amorphous La2Si2O7, C on O's site; HSE06 (remark: this method failed its lab check; a learned potential made the glass); site-to-site standard deviation of the ε(+2/-1) transition level relative to the valence band maximum: 0.28 eV
amorphous SiO2, holes trapped by the film itself; HSE06 (remark: this method failed its lab check; a learned potential made the glass; HSE06 spreads holes too much in silica; often metastable); site-to-site standard deviation of the ε(+1/0) transition level relative to the valence band maximum: 0.14 eV
a-Al₂O₃, La_Al; HSE06 (remark: this method failed its lab check; a learned potential made the glass; the carrier often lies away from the defect); site-to-site standard deviation of the ε(+1/0) transition level relative to the valence band maximum: 0.22 eV